HSE06 gives a (11-20) slab of Ag2Cu7 (space group No. 148) (6.8-Å-thick slab) a calculated electronic band gap of 0.00 eV.
r2SCAN+rVV10 gives Rb2ThPuTe4 (space group P2/m) a calculated electronic band gap of 0.00 eV.